DFT results

formula  symmetry  theory  result
Np2AsSe  P4/mmm  r²SCAN  sizes of spin moments (with spin-orbit coupling, Np) 3.58 μB; net spin moment (with spin-orbit coupling) 7.93 μB per formula unit
Ag2PbIrCl8  P2/m  r2SCAN+rVV10  sizes of spin moments (with spin-orbit coupling, Ir) 0.08 μB; net spin moment (with spin-orbit coupling) 0.33 μB per formula unit
La4PN2Te2  C2/m  r2SCAN+rVV10  sizes of spin moments (with spin-orbit coupling, P) 0.37 μB
Cs3Y3PuO8  R-3m  r2SCAN+U  sizes of spin moments (with spin-orbit coupling, Pu) 3.39 μB; net spin moment (with spin-orbit coupling) 3.85 μB per formula unit